| formula | space group | system | experiment | theory | remark | result |
|---|---|---|---|---|---|---|
| orthorhombic C2LaNaO6 | Pmc21 | - | - | DFT (r2SCAN) | - | mean Bader basin volume (Na) 8.1 Å³; mean Bader basin volume (La) 17.6 Å³; mean Bader basin volume (C) 3.3 Å³; mean Bader basin volume (O) 14.5 Å³ |
| antiperovskite GeOSr3 | Pnma | - | - | DFT (r2SCAN) | - | bulk modulus 49 GPa |
| cubic F6Fr2KRu | Fm-3m | neutral K_Fr center, 30-site supercell | - | DFT (PBEsol) | - | mean outward shift of the defect site's first shell of neighbours -0.057 Å; largest shift of a host atom 0.086 Å |
| C40 TaSi2 | P6422 | (11-20) surface | - | r2SCAN+rVV10 | - | surface energy 2.55 J/m² |
| In(101) on NaF(110) (rock salt structure) | - | - | - | r2SCAN+rVV10 | this method failed a lab check: a work of adhesion's change between two substrates | work of separation 0.42 J/m²; work of adhesion (at most twice the metal's surface energy) 0.42 J/m²; contact angle 101 degrees |
| tetragonal NiPt2Ti | I4/mmm | - | - | DFT (r2SCAN) | - | volume 14.0 Å³ per atom |
| trigonal MgPbSnTe3 | P3m1 | - | - | ωB97X | - | theoretical band gap 4.07 eV |
| monoclinic K2PaTe4U | P2/m | - | - | r2SCAN+rVV10 | - | plasma frequency 0.96 eV; rms Fermi velocity 2.20 ×10⁵ m/s; resistivity times mean free path 122 ×10⁻¹⁶ Ω m²; lowest plasma frequency 0.14 eV; highest plasma frequency 1.34 eV; resistivity times mean free path along best axis 65.8 ×10⁻¹⁶ Ω m² |
| orthorhombic BrCl2Zr | Amm2 | - | - | r2SCAN+rVV10 | - | hole mass (along a) 0.081 m_e |
| orthorhombic C10H6OS2 | P212121 | - | - | r2SCAN+rVV10 | - | electron mass (along a) 3.2 m_e; electron mass (along c) 14 m_e; electron mass (along b) 27 m_e |
| SrZnSnSe4 | Fdd2 | - | SrZnSnSe4 (orthorhombic): band gap = 2.14 eV | hybrid DFT (HSE06) | - | theoretical least direct gap 2.58 eV; theoretical band gap with spin-orbit coupling 2.48 eV |
| monoclinic BrCsF8H2 | C2/m | - | - | r2SCAN shifted to the HSE06 gap | - | refractive index at 589 nm (along b) 1.59; refractive index at 589 nm (at 16° from a) 1.60; refractive index at 589 nm (at 30° from c) 1.62 |